Computed values

- MgZn2Se2Te (P3m1): PBEsol calculated smallest direct gap 0.348 eV
- krypton (Kr) (Fm-3m), pressurized to 6 GPa: TASK calculated smallest direct gap 11.38 eV [measured: Kr (solid, Fm-3m) at ambient pressure: band gap 11.62 eV (4.2 K, exciton absorption series limit)]